DFT results

- SnGe3S4 [Pm]: r²SCAN+rVV10 and r²SCAN maximum longitudinal piezoelectric stress coefficient 0.47 C/m2, maximum d33 over all directions 10.8 pC/N, max. shear d coefficient 14.8 pC/N, absolute value of the hydrostatic piezoelectric charge coefficient 12.5 pC/N, largest longitudinal open-circuit electric field per unit uniaxial stress 61.8 mV m/N, maximum thickness-mode electromechanical coupling coefficient k_t² 2.4 %
- Ag6NiF8 [R-3]: r²SCAN+U distance between the nearest nickel and fluorine atoms 2.00 Å, distance between the nearest silver and fluorine atoms 2.37 Å
- V2S9 [C2/c]: HSE06 hybrid DFT calculated E_gap 2.2 eV
- HgBeS2 [I-42d]: r2SCAN meta-GGA average electron effective mass 0.26 m₀
- Cu16Cd7AlSn7MoTe24Se8 [Cm]: r²SCAN+rVV10 mass density 5.99 g/cm³, cohesive energy (E_coh) 3.25 eV/atom
- Ca2NiGa3 [P6_3/mmc]: r2SCAN meta-GGA formation energy from the elements -0.5 eV/atom
- KLaTe2 [R-3m], V(K) center, Δμ at the growth limit of lowest defect ΔHf: r²SCAN+rVV10 with HSE06 band edges (remark: further charges may be stable) energy of formation for net charge +1 with the electron chemical potential at the VBM 1.72 eV, energy of formation for net charge 0 with the electron chemical potential at the VBM 1.68 eV, energy of formation for net charge -1 with the electron chemical potential at the VBM 1.83 eV
- MoGeBi [P4/nmm]: r²SCAN+rVV10 calculated E_gap 0.0 eV
- diamond cubic Si [Fd-3m], Pt on Si's site next to interstitial Na: HSE06 hybrid DFT association energy (positive means attraction) for EF at the VBM -0.16 eV, association energy (positive means attraction) for EF at midgap 0.28 eV, association energy (positive means attraction) for EF at the CBM 0.84 eV, association energy (positive means attraction) for neutral defects 0.85 eV
- Sr2Ge3O8 [C2/m], interstitial H: HSE06 hybrid DFT (+1/-1) CTL above the VBM 3.87 eV, (+1/-1) CTL below the CBM 0.80 eV
- Rb2Zn3S4(011) slab [Ibam], terminated by ZnS over Rb: r2SCAN meta-GGA mean tensile surface stress (τ11 + τ22)/2 0.2 N/m
- MgMnPt4Al2 [R-3m]: r2SCAN meta-GGA zz component of the Mg electric-field-gradient tensor in its principal axis system 0.08 ×10²¹ V/m², (Vxx − Vyy)/Vzz at the Mg site 0.00, unsigned quadrupole coupling constant (QCC) of Mg 0.400 MHz, frequency of the uppermost Mg NQR line 0.120 MHz, (Vxx − Vyy)/Vzz at the Mn site 0.00